First-principles data

r²SCAN+U predicts that Li2PbUCl8 (P-1) has a m* of holes at 4° from the c-axis of 3.2 m0, a hole mass along an axis tilted 23° from [110] of 30 m0 and a hole mass along an axis tilted 18° from [1−10] of 32 m0.
DFT (r2SCAN) predicts that Hf7SiO16 (P-1) has a hole mass along an axis tilted 19° from [110] of 1.8 m0, a hole mass along an axis tilted 14° from [011] of 13 m0 and a hole mass along an axis tilted 11° from [1−11] of 21 m0.
DFT (r2SCAN) gives Ca5V3O12Cl apatite a m* of holes parallel to the (001) plane of 6.7 m0 and a hole effective mass along [001] of 5.3 m0.
DFT (r2SCAN) gives ordered Sn0.5Si3.5N5 (Pc, #7) a hole effective mass at 13° from the a axis of 1.0 m0, a hole effective mass along the b axis of 1.6 m0 and an effective mass of holes at 13° to the ab-plane normal of 2.5 m0.